When a substitutional bromine impurity at the selenium site in antimonselite (Sb2Se3) (site 4c at 0.24 0.25 0.23) is calculated with r²SCAN+rVV10 with HSE06 band edges (remark: The perfect crystal gains by a distortion that a defect or a carrier set off in another calculation, so it is probably unstable at 0 K, and these numbers are for the undistorted form), the (-/+) charge transition level above the VBM is 0.55 eV and the (-/+) charge transition level below the CBM is 0.33 eV.

When the (1 0 5) Sc5AsSe4 surface (#71) (terminated by Sc5AsSe4 over Sc5AsSe4) is calculated with r2SCAN, the mean in-plane tensile surface stress is 2.4 N/m.

We ran r²SCAN+rVV10 on Cs6TeI2Br2 (#12) and found that its average Cs Bader charge is 0.80 e, its average Te Bader charge is -1.45 e, its average I Bader charge is -0.83 e and its average Br Bader charge is -0.84 e.

When ZnTlAsO4 (#4) is calculated with r2SCAN, the hole effective mass along [010] is 1.7 m0, the mh* (8° from c) is 12 m0 and the effective hole mass along a direction tilted 8° from the normal to the b–c plane is 29 m0.